r2SCAN+rVV10 run on Ba3Pd2Bi3 in Cmcm finished: interband imaginary permittivity ε″ at 0.5 eV = 20, interband imaginary permittivity ε″ at 0.75 eV = 14, interband imaginary permittivity ε″ at 1 eV = 13, interband imaginary permittivity ε″ at 1.25 eV = 15, interband imaginary permittivity ε″ at 1.5 eV = 12, interband imaginary permittivity ε″ at 2 eV = 8.6
r²SCAN run on orthorhombic SrCaCuGeSi2 in Fmmm finished: interband imaginary permittivity ε″ at 0.5 eV = 14, interband imaginary permittivity ε″ at 0.75 eV = 15, interband imaginary permittivity ε″ at 1 eV = 14, interband imaginary permittivity ε″ at 1.25 eV = 9.6, interband imaginary permittivity ε″ at 1.5 eV = 9.4, interband imaginary permittivity ε″ at 2 eV = 13
r²SCAN run on LaIr4Ge6 in I-42m finished: interband imaginary permittivity ε″ at 0.5 eV = 21, interband imaginary permittivity ε″ at 0.75 eV = 12, interband imaginary permittivity ε″ at 1 eV = 9.1, interband imaginary permittivity ε″ at 1.25 eV = 9.8, interband imaginary permittivity ε″ at 1.5 eV = 9.1, interband imaginary permittivity ε″ at 2 eV = 11
r²SCAN run on Ag5SbSe5 in C2/m finished: interband imaginary permittivity ε″ at 0.5 eV = 38, interband imaginary permittivity ε″ at 0.75 eV = 23, interband imaginary permittivity ε″ at 1 eV = 11, interband imaginary permittivity ε″ at 1.25 eV = 7.6, interband imaginary permittivity ε″ at 1.5 eV = 9.2, interband imaginary permittivity ε″ at 2 eV = 9.5
r²SCAN run on monoclinic intermetallic Cu5Au5Zn2 in C2/m finished: interband imaginary permittivity ε″ at 3 eV = 7.5, interband imaginary permittivity ε″ at 5 eV = 4.9
r²SCAN run on GeTaS2 in P63/mmc finished: interband imaginary permittivity ε″ at 0.5 eV = 55, interband imaginary permittivity ε″ at 0.75 eV = 11, interband imaginary permittivity ε″ at 1 eV = 8.7, interband imaginary permittivity ε″ at 1.25 eV = 10, interband imaginary permittivity ε″ at 1.5 eV = 7.3, interband imaginary permittivity ε″ at 2 eV = 14
r²SCAN run on tetragonal calcium copper aluminum germanide (Ca2Cu4AlGe3) in P-4m2 finished: interband imaginary permittivity ε″ at 0.5 eV = 60, interband imaginary permittivity ε″ at 0.75 eV = 32, interband imaginary permittivity ε″ at 1 eV = 19, interband imaginary permittivity ε″ at 1.25 eV = 15, interband imaginary permittivity ε″ at 1.5 eV = 14, interband imaginary permittivity ε″ at 2 eV = 11
r²SCAN run on tetragonal VSb2 (vanadium diantimonide) in I4/mcm finished: interband imaginary permittivity ε″ at 0.5 eV = 43, interband imaginary permittivity ε″ at 0.75 eV = 42, interband imaginary permittivity ε″ at 1 eV = 40, interband imaginary permittivity ε″ at 1.25 eV = 27, interband imaginary permittivity ε″ at 1.5 eV = 20, interband imaginary permittivity ε″ at 2 eV = 27
r²SCAN run on hexagonal Zr4N3S in P63/mmc finished: interband imaginary permittivity ε″ at 0.5 eV = 58, interband imaginary permittivity ε″ at 0.75 eV = 31, interband imaginary permittivity ε″ at 1 eV = 33, interband imaginary permittivity ε″ at 1.25 eV = 53, interband imaginary permittivity ε″ at 1.5 eV = 33, interband imaginary permittivity ε″ at 2 eV = 25
r²SCAN run on Nb2Pd in Fmmm finished: interband imaginary permittivity ε″ at 3 eV = 17, interband imaginary permittivity ε″ at 5 eV = 12
r²SCAN run on Mg4Rh2Ag3 in P-3m1 finished: interband imaginary permittivity ε″ at 3 eV = 8.8, interband imaginary permittivity ε″ at 5 eV = 3.4
r²SCAN run on orthorhombic intermetallic Ca3Zn2In9 in Immm finished: interband imaginary permittivity ε″ at 3 eV = 13, interband imaginary permittivity ε″ at 5 eV = 3.6
r²SCAN run on Cu2HfIn in P63/mmc finished: interband imaginary permittivity ε″ at 0.5 eV = 16, interband imaginary permittivity ε″ at 0.75 eV = 17, interband imaginary permittivity ε″ at 1 eV = 20, interband imaginary permittivity ε″ at 1.25 eV = 22, interband imaginary permittivity ε″ at 1.5 eV = 22, interband imaginary permittivity ε″ at 2 eV = 26
r²SCAN run on tau-Zr2Co21B6 finished: interband imaginary permittivity ε″ at 0.5 eV = 86, interband imaginary permittivity ε″ at 0.75 eV = 46, interband imaginary permittivity ε″ at 1 eV = 34, interband imaginary permittivity ε″ at 1.25 eV = 34, interband imaginary permittivity ε″ at 1.5 eV = 31, interband imaginary permittivity ε″ at 2 eV = 28
r²SCAN run on tetragonal yttrium titanium ruthenium silicide (YTiRuSi2) in I-4m2 finished: interband imaginary permittivity ε″ at 0.5 eV = 14, interband imaginary permittivity ε″ at 0.75 eV = 26, interband imaginary permittivity ε″ at 1 eV = 39, interband imaginary permittivity ε″ at 1.25 eV = 27, interband imaginary permittivity ε″ at 1.5 eV = 24, interband imaginary permittivity ε″ at 2 eV = 23
r²SCAN run on tetragonal intermetallic Sc5Ga4Al in P4/mmm finished: interband imaginary permittivity ε″ at 3 eV = 16, interband imaginary permittivity ε″ at 5 eV = 8.2
r²SCAN run on Sr2PdAl4Si3 in P-4m2 finished: interband imaginary permittivity ε″ at 0.5 eV = 80, interband imaginary permittivity ε″ at 0.75 eV = 32, interband imaginary permittivity ε″ at 1 eV = 28, interband imaginary permittivity ε″ at 1.25 eV = 27, interband imaginary permittivity ε″ at 1.5 eV = 25, interband imaginary permittivity ε″ at 2 eV = 18
r²SCAN run on cubic intermetallic Hf6PtAu in Pm-3 finished: interband imaginary permittivity ε″ at 0.5 eV = 59, interband imaginary permittivity ε″ at 0.75 eV = 40, interband imaginary permittivity ε″ at 1 eV = 34, interband imaginary permittivity ε″ at 1.25 eV = 35, interband imaginary permittivity ε″ at 1.5 eV = 34, interband imaginary permittivity ε″ at 2 eV = 36
r²SCAN run on tetragonal calcium palladium platinum silicide (Ca2Pd3PtSi4) in P-4m2 finished: interband imaginary permittivity ε″ at 3 eV = 5.5, interband imaginary permittivity ε″ at 5 eV = 6.1
r²SCAN run on tetragonal intermetallic Ti2Pd3Ag in P4mm finished: interband imaginary permittivity ε″ at 0.5 eV = 34, interband imaginary permittivity ε″ at 0.75 eV = 21, interband imaginary permittivity ε″ at 1 eV = 19, interband imaginary permittivity ε″ at 1.25 eV = 17, interband imaginary permittivity ε″ at 1.5 eV = 19, interband imaginary permittivity ε″ at 2 eV = 20
r²SCAN run on hexagonal intermetallic SrPt3Ag2 in P6/mmm finished: interband imaginary permittivity ε″ at 0.5 eV = 19, interband imaginary permittivity ε″ at 0.75 eV = 17, interband imaginary permittivity ε″ at 1 eV = 22, interband imaginary permittivity ε″ at 1.25 eV = 33, interband imaginary permittivity ε″ at 1.5 eV = 28, interband imaginary permittivity ε″ at 2 eV = 25
r²SCAN run on orthorhombic zirconium cobalt boride (ZrCoB4) in Pbam finished: interband imaginary permittivity ε″ at 0.5 eV = 66, interband imaginary permittivity ε″ at 0.75 eV = 50, interband imaginary permittivity ε″ at 1 eV = 33, interband imaginary permittivity ε″ at 1.25 eV = 25, interband imaginary permittivity ε″ at 1.5 eV = 22, interband imaginary permittivity ε″ at 2 eV = 16
r²SCAN run on tetragonal intermetallic Zr2Bi in I4/mmm finished: interband imaginary permittivity ε″ at 0.5 eV = 38, interband imaginary permittivity ε″ at 0.75 eV = 35, interband imaginary permittivity ε″ at 1 eV = 31, interband imaginary permittivity ε″ at 1.25 eV = 27, interband imaginary permittivity ε″ at 1.5 eV = 25, interband imaginary permittivity ε″ at 2 eV = 14
r2SCAN+rVV10 run on trigonal cesium silver palladium bromide (Cs3Ag2PdBr9) in P-3m1 finished: interband imaginary permittivity ε″ at 0.5 eV = 22, interband imaginary permittivity ε″ at 0.75 eV = 22, interband imaginary permittivity ε″ at 1 eV = 13, interband imaginary permittivity ε″ at 1.25 eV = 8.1, interband imaginary permittivity ε″ at 1.5 eV = 5.6, interband imaginary permittivity ε″ at 2 eV = 2.7
r²SCAN run on La4Cu in I4/m finished: interband imaginary permittivity ε″ at 3 eV = 8.7, interband imaginary permittivity ε″ at 5 eV = 3.9
r²SCAN run on hexagonal intermetallic Y4In5 in P63/mcm finished: interband imaginary permittivity ε″ at 3 eV = 10, interband imaginary permittivity ε″ at 5 eV = 7.6
r²SCAN run on monoclinic intermetallic La3CoZn in C2/m finished: interband imaginary permittivity ε″ at 0.5 eV = 77, interband imaginary permittivity ε″ at 0.75 eV = 60, interband imaginary permittivity ε″ at 1 eV = 50, interband imaginary permittivity ε″ at 1.25 eV = 38, interband imaginary permittivity ε″ at 1.5 eV = 29, interband imaginary permittivity ε″ at 2 eV = 23
r²SCAN run on monoclinic intermetallic Pd6Au2In in C2/m finished: interband imaginary permittivity ε″ at 0.5 eV = 98, interband imaginary permittivity ε″ at 0.75 eV = 60, interband imaginary permittivity ε″ at 1 eV = 46, interband imaginary permittivity ε″ at 1.25 eV = 33, interband imaginary permittivity ε″ at 1.5 eV = 26, interband imaginary permittivity ε″ at 2 eV = 18
r²SCAN run on hexagonal intermetallic La3NiPt2Sn3 in P-62m finished: interband imaginary permittivity ε″ at 0.5 eV = 40, interband imaginary permittivity ε″ at 0.75 eV = 43, interband imaginary permittivity ε″ at 1 eV = 37, interband imaginary permittivity ε″ at 1.25 eV = 26, interband imaginary permittivity ε″ at 1.5 eV = 31, interband imaginary permittivity ε″ at 2 eV = 19
r²SCAN run on tetragonal intermetallic RhPdIn2 in P4/mmm finished: interband imaginary permittivity ε″ at 0.5 eV = 44, interband imaginary permittivity ε″ at 0.75 eV = 27, interband imaginary permittivity ε″ at 1 eV = 12, interband imaginary permittivity ε″ at 1.25 eV = 8.2, interband imaginary permittivity ε″ at 1.5 eV = 7.7, interband imaginary permittivity ε″ at 2 eV = 8.7
r²SCAN run on hexagonal intermetallic Yb2Pb in P63/mmc finished: interband imaginary permittivity ε″ at 3 eV = 11, interband imaginary permittivity ε″ at 5 eV = 7.0
r²SCAN run on cubic intermetallic MgPdPtIn in F-43m finished: interband imaginary permittivity ε″ at 3 eV = 7.8, interband imaginary permittivity ε″ at 5 eV = 5.7